hybrid DFT (HSE06) gives Al2Zn3Se6 in R3 a unit cell volume (hexagonal axes, 33 atoms) of 799.1 Å³.